Simulation summary

CsCl-type AgLi (Pm3̄m) by r²SCAN => magnetic moment 0.00 μB per formula unit
CdBrCl (Pna21) by r2SCAN+rVV10 => magnetic moment 0.00 μB per formula unit
Mg2MnTi3S8 (R-3m) by r²SCAN => magnetic moment 7.0 μB per formula unit
RhCrV₄ (Cm) by r²SCAN => magnetic moment 0.00 μB per formula unit
Sn₂Cu₃Co₃ (Pmm2) by PBE (remark: another spin order may be lower) => magnetic moment 2.94 μB per formula unit
HfCoSi (Pnma) by r²SCAN => magnetic moment 0.8 μB per formula unit
ZnCu₂O₄ (Fd3̄m) by r²SCAN => magnetic moment 4.00 μB per formula unit
MnBPO4(OH)2 (P3221) by r2SCAN+U => magnetic moment 0.00 μB per formula unit
IrFe₃Hf₄ (P4/mmm) by TASK (remark: another spin order may be lower) => magnetic moment 3.04 μB per formula unit
Sn(SO₄)₂ (tin(IV) sulfate) (P3̄) by r2SCAN+rVV10 => magnetic moment 0.00 μB per formula unit
RuCaBa₂Sb₃ (P1̄) by r²SCAN (remark: the magnetic order is undecided) => magnetic moment 0.15 μB per formula unit
CoO(OH)·H₂O (Cm) by r2SCAN+rVV10 => magnetic moment 0.00 μB per formula unit
K3TaTe4 (Pmn21) by r2SCAN+rVV10 => magnetic moment 0.00 μB per formula unit
Be₇FeCr₄ (P3̄m1) by r²SCAN => magnetic moment 2.80 μB per formula unit
TiAgO₂ (C2/m) by r2SCAN+U => magnetic moment 0.00 μB per formula unit
PbBa₂TlO₆ (R3̄) by PBEsol => magnetic moment 0.00 μB per formula unit
FeO (iron(II) oxide) (I4/mmm) by HSE03 (remark: not the ground state) => magnetic moment 0.00 μB per formula unit
PbC₂O₆ (Pa3̄) by r²SCAN => magnetic moment 0.00 μB per formula unit
YbEuAs (I4/mmm) by r²SCAN => magnetic moment 0.00 μB per formula unit
Sn₈Fe₇ZnCu₁₆Se₃₂ (I4̄2m) by r²SCAN => magnetic moment 0.00 μB per formula unit
SnTeO₄ (P2₁) by r2SCAN+rVV10 => magnetic moment 0.00 μB per formula unit
Y₂SiAs₄F₃₀ (C2/m) by r²SCAN => magnetic moment 0.00 μB per formula unit
TaFe2As3 (Amm2) by r2SCAN+rVV10 => magnetic moment 0.00 μB per formula unit
Cs₅(O₂)₂(OH)₃·H₂O (P1) by r²SCAN (remark: the magnetic order is undecided) => magnetic moment 2.00 μB per formula unit
Al₆Co₇Fe₂ (R3̄m) by r²SCAN => magnetic moment 10.37 μB per formula unit
Sn₂GaSb (Pmn2₁) by r2SCAN+rVV10 => magnetic moment 0.00 μB per formula unit
Ga₅Fe₁₁Mn₄ (P4/mmm) by r²SCAN => magnetic moment 39.80 μB per formula unit
Fe₃Cr₅Mn₃Si₅ (R3m) by r²SCAN (remark: doubtful; another spin order may be lower) => magnetic moment 16.76 μB per formula unit
Y7PuB16 (P6/mmm) by r²SCAN => magnetic moment 0.00 μB per formula unit
SnGaMn (I4mm) by LAK => magnetic moment 0.00 μB per formula unit
FeAl3N4 (P-43m) by r²SCAN => magnetic moment 0.00 μB per formula unit
Nb2Re2STe7 (P3m1) by HSE06 (remark: doubtful; another spin order may be lower) => magnetic moment 3.49 μB per formula unit